| Compound | Symmetry | System | Method | E(+1/0) - E_VBM [eV] | E_CBM - E(+1/0) [eV] | E(0/-1) - E_VBM [eV] | E_CBM - E(0/-1) [eV] | E(-1/-2) - E_VBM [eV] | E_CBM - E(-1/-2) [eV] |
|---|---|---|---|---|---|---|---|---|---|
| α-strontium metasilicate | C2/c | point defect O_i | r²SCAN with HSE06 band edges | 0.96 | 5.46 | 2.97 | 3.45 | 3.13 | 3.29 |